DFT results

formula & space group & case & functional & electron effective mass [m_0] \\
\hline
Sr₂LaAgTe₄ & P2/m, no. 10 & - & r2SCAN+rVV10 & 0.45 \\
K2SiO3 & Cmce & - & r2SCAN meta-GGA & 0.47 \\
RbCN & R3m, no. 160 & lattice parameters set to KCN values & DFT-LDA & 0.78 \\
LuCuZn₂Te₄ & R3m, no. 160 & - & HSE06 with spin-orbit coupling where it matters, over all directions & 0.29 \\
Ac₂BrF₅ & Immm, no. 71 & - & r2SCAN meta-GGA & 0.45 \\
ordered Sn₀.₈Ge₀.₂S₀.₈Se₁.₂ & P3m1, no. 156 & - & r2SCAN+D3(BJ) & 0.54 \\
Li₆AtBr₅ & C2/m, no. 12 & - & r2SCAN meta-GGA & 0.35 \\
YBO₃ (yttrium borate) & Cmcm, no. 63 & - & r2SCAN meta-GGA & 0.81 \\
C14H14N4 & P-1 & - & r2SCAN+rVV10 & 6.00 \\
K₄Ti₄OBr₁₂ & C2/m, no. 12 & - & r2SCAN+U+rVV10 & 30.00 \\
CuSiAsS & R3m, no. 160 & - & r2SCAN meta-GGA & 0.25 \\
Fr₂CrF₅ & P4/mmm, no. 123 & - & r2SCAN+U & 1.70 \\
La₂Bi₂Ti₃O₁₂ & Fmm2, no. 42 & - & r2SCAN meta-GGA & 0.67 \\
Cs2Pr2PaSe6 & C2/m & - & r2SCAN+rVV10 & 1.30 \\
TlNpBr5 & C2/c & - & r2SCAN+rVV10 & 17.00 \\
ScBiH₂ClI₃ & P3m1, no. 156 & - & rVV10 & 0.90 \\
Cs2MgGeCl6 & Fm-3m & - & r2SCAN meta-GGA & 0.45 \\
CsTl₂TaO₄ & Cm, no. 8 & - & N12 & 0.93 \\
Cs₂NaGdP₂ & Ibam, no. 72 & - & r2SCAN+rVV10 & 0.52 \\
Mn₃Si₂Se₆ & P3̄1c, no. 163 & - & r2SCAN meta-GGA & 1.00 \\
Sr₄SbS₂ & Cmcm, no. 63 & - & r2SCAN+rVV10 & 0.39 \\
ScMg₃AlO₆ & R3m, no. 160 & - & DFT (PBEsol) & 0.43 \\